crystal; space group; system; method; remark; result
orthorhombic antimony trisulfide; -; -; HSE06; -; maximum Gamma-point phonon wavenumber with the LO-TO correction 364 cm-1
CuCdHgAlSe₄; I-4; -; TM; -; V/N 24.7 Å³/atom
WN (tungsten mononitride); Pm-3m; +1% equibiaxial strain in (001); LAK; -; "mean density of states in a window of roughly ±0.2 eV centred on EF 0.243 states/eV per atom; energy difference ΔE with respect to the unstrained lattice 5.675 meV per atom; ⟨σ∥⟩ (tension positive) 8.123 GPa"
AgAuZn₂; P4/mmm; -; r²SCAN; -; net magnetization 0.00 μB/atom
SrAuP; I-4m2; (100) face, 4.3 Å slab; r²SCAN; -; "nearest-neighbor distance averaged over all atoms 2.585 Å; film thickness (nucleus to nucleus) 3.480 Å; shortest interatomic contact 2.272 Å"
YBi(AsO₄)₂; I-4m2; -; r²SCAN; signs depend on the cell's orientation; "piezoelectric coefficient d15 7.7 pC/N; piezoelectric coefficient d31 2.7 pC/N"
Sc₄CoPt₃; Pmmm; -; r²SCAN; -; "intraband plasma frequency 4.00 eV; root-mean-square Fermi velocity 5.81 ×10⁵ m/s; resistivity–mean free path product (ρλ) 19.2 ×10⁻¹⁶ Ω m²; lowest Drude plasma frequency 1.77 eV; maximum plasma frequency 6.01 eV; ρλ product along the best axis 9.26 ×10⁻¹⁶ Ω m²"
CoSi (cobalt monosilicide); Pnma; -; r²SCAN; -; V/N 11.3 Å³/atom
MoCrB₂; I-4m2; -; r²SCAN; -; "PDOS(EF) of molybdenum 4d orbitals per eV per atom of Mo 0.36; PDOS(EF) of chromium 3d orbitals per eV per atom of Cr 0.70; PDOS(EF) of boron 2p orbitals per eV per atom of B 0.058"
ZrRu₃B; Pm-3m; -; r²SCAN; -; "avg. Bader vol. (Zr) 12.7 Å³; avg. Bader vol. (Ru) 16.7 Å³; avg. Bader vol. (B) 6.4 Å³"
C14H17F2NO4; P-1; -; HSE06; -; "computed direct band gap 5.27 eV; computed electronic band gap Eg with SOC included 5.25 eV"
Ba6Rh2Au; C2/m; -; r²SCAN; -; "zz component of the Rh electric-field-gradient tensor in its principal axis system 2.28 ×10²¹ V/m²; Rh-site field-gradient asymmetry parameter 0.13"